Calculated properties

MgZnC (F-43m) | r2SCAN, averaged at 300 K | avg. mh*: 0.56 m_e
Al7 Ce1 Cu2 (Amm2, No. 38) | GGA-PBE | V/N: 17.4 Å³/atom
La1 O6 Ru1 Ti1 (P4₂/m, No. 84) | r2SCAN meta-GGA | calculated VBM–CBM gap: 0.38 eV
Nb5 Se16 Sn6 (C2, No. 5) | r2SCAN+rVV10 | enthalpy of formation: -0.77 eV/atom
Fe1 I1 Y1 (P6₃/mmc, No. 194) | r2SCAN+rVV10 | mass per unit volume: 5.71 g/cm3 | E_coh: 4.26 eV/atom | density of states at the Fermi energy: 0.36 per eV per atom
zinc-blende ZnS (F4̄3m, No. 216) | HSE06@PBE | calculated VBM–CBM gap: 3.40 eV; vs experiment: band gap 3.54 eV (β, 300 K)
NaGeH3 (R3m) | r2SCAN meta-GGA | mass per unit volume: 2.22 g/cm3 | E_compound − E_competing phases: 71 meV/atom | E_coh: 2.44 eV/atom
RhO2 (P42/mnm) | r2SCAN, for the best-conducting or the mean polarisation (remark: above a zero of ε1 at 0.95 eV that is too damped to count) | energy ħω_pl of the lowest plasma resonance (highest-conductivity or mean polarisation): 10.09 eV
Cl5 Ni1 Tl3 (Cmcm, No. 63) | r2SCAN+U | mass per unit volume: 5.86 g/cm3
In1 Nb1 O6 Pb2 (Imm2, No. 44) | HSE06 with spin-orbit coupling | HSE06 direct–fundamental gap difference including SOC: 0.23 eV | HSE06 energy gap without minus with spin-orbit interaction: 0.22 eV
PtCu3 (Pm-3m), -0.75% biaxial strain in the (111) plane | r2SCAN meta-GGA | V/N: 12.4 Å³/atom
Ag1 F6 K1 Mg2 (I4̄2m, No. 121) | r2SCAN meta-GGA | net magnetization: 0.00 μB per atom
Bi2 Fe1 Ni1 O6 (Pc, No. 7) | r2SCAN+U | net magnetization: 0.00 μB per atom
Cs2 O3 Te1 (P321, No. 150) | r2SCAN+rVV10 | mass per unit volume: 4.76 g/cm3 | E_compound − E_competing phases: -124 meV/atom | E_coh: 3.77 eV/atom
H3 K1 Mg1 (Pm3̄m, No. 221) | GGA-PBEsol | hole effective mass (harmonic mean over directions): 0.649 m_e | GH: 34.00 GPa | Young's modulus (Voigt–Reuss–Hill average): 78.19 GPa | elastic stiffness constant C11: 73.75 GPa | elastic stiffness constant C12: 18.94 GPa
F6 Na2 Pb1 (P4₂/mnm, No. 136) | r2SCAN+rVV10 | mass per unit volume: 4.65 g/cm3 | E_compound − E_competing phases: -37 meV/atom | E_coh: 3.77 eV/atom